First-principles data

1. CaLaGaAl [F-43m]: r2SCAN absorption of a small sphere in water (400 to 700 nm) 13 μm²/μm³, absorption of a small sphere in water (700 to 1350 nm) 5.3 μm²/μm³
2. Hf2TaIr [P4/mmm]: r2SCAN absorption of a small sphere in water (400 to 700 nm) 17 μm²/μm³, absorption of a small sphere in water (700 to 1350 nm) 4.2 μm²/μm³
3. tetragonal Sn<sub>3</sub>CoSr [I4mm, No. 107]: r2SCAN absorption of a small sphere in water (400 to 700 nm) 15 μm²/μm³, absorption of a small sphere in water (700 to 1350 nm) 4.5 μm²/μm³
4. tetragonal Al<sub>3</sub>InCu<sub>4</sub>La<sub>2</sub> [P-4m2, No. 115]: r2SCAN absorption of a small sphere in water (400 to 700 nm) 23 μm²/μm³, absorption of a small sphere in water (700 to 1350 nm) 6.6 μm²/μm³
5. tetragonal Au<sub>13</sub>Mg<sub>3</sub> [P4mm, No. 99]: r2SCAN absorption of a small sphere in water (400 to 700 nm) 27 μm²/μm³, absorption of a small sphere in water (700 to 1350 nm) 1.5 μm²/μm³
6. orthorhombic Ga<sub>2</sub>Zn<sub>2</sub>Mg<sub>3</sub> [Immm, No. 71]: r2SCAN absorption of a small sphere in water (400 to 700 nm) 7.9 μm²/μm³, absorption of a small sphere in water (700 to 1350 nm) 3.1 μm²/μm³
7. Sr7Sb3N2 [I4/mmm]: r2SCAN+rVV10 absorption of a small sphere in water (400 to 700 nm) 4.1 μm²/μm³, absorption of a small sphere in water (700 to 1350 nm) 5.0 μm²/μm³
8. SrPt4In6 [I-42m]: r2SCAN absorption of a small sphere in water (400 to 700 nm) 9.3 μm²/μm³, absorption of a small sphere in water (700 to 1350 nm) 3.0 μm²/μm³